* Y2Co2O5 (space group P42/m): PET-OMat-S (machine-learned potential) conventional cell volume (Z = 2) 212.0 Å³